Simulation summary

CoCrTa (space group No. 74) / r2SCAN meta-GGA / colour CIELAB (L*): 82 / colour CIELAB (a*): -1 / colour CIELAB (b*): 1 / colour CIELAB (C*): 1
Zr₂Sc₃N₄ (space group No. 12) / r2SCAN meta-GGA / colour CIELAB (L*): 74 / colour CIELAB (a*): -6 / colour CIELAB (b*): 13 / colour CIELAB (C*): 14
Au₃Sb (space group No. 63) / r2SCAN meta-GGA / colour CIELAB (L*): 84 / colour CIELAB (a*): 2 / colour CIELAB (b*): 3 / colour CIELAB (C*): 4
Zr4GaSnN2 (space group P-6m2) / r2SCAN meta-GGA / colour CIELAB (L*): 79 / colour CIELAB (a*): -2 / colour CIELAB (b*): -1 / colour CIELAB (C*): 2